DFT results

* RbTlP2Se6 (space group Imm2): r2SCAN+rVV10 total magnetic moment 0.00 μB per formula unit
* Ag(BF4)F2 (space group C2/m): r2SCAN+rVV10 total spin moment 0.00 μB per formula unit
* H4CoO2Cl2 (space group C2/m): r2SCAN (remark: other calculations of this phase find no net moment) net moment per formula unit 3.00 μB
* CaCd2P2 (space group P-3m1): HSEsol total spin moment 0.00 μB/formula unit
* CsSi2BO6 (space group Cc): r2SCAN magnetic moment 0.00 μB per formula unit
* TaCuSi (space group Pnma): r2SCAN total spin moment 0.00 μB per formula unit
* Nd2Ru4Si3P (space group P4mm): r2SCAN (remark: 4f moments left out) net moment per formula unit 0.00 μB
* SrPdTl2 (space group Cmcm): r2SCAN net magnetic moment 0.00 μB/formula unit
* K4MgCr2F11 (space group C2/c): HSE06 total magnetic moment 0.00 μB per formula unit
* Hf2Al (space group I4/mcm): PBEsol magnetic moment per formula unit 0.00 μB
* Tl2NpI2Cl4 (space group I4/mmm): r2SCAN+U net magnetic moment 0.00 μB/formula unit
* LiScMg2Cr4Si4 (space group P4/nmm): r2SCAN total spin moment 0.00 μB/formula unit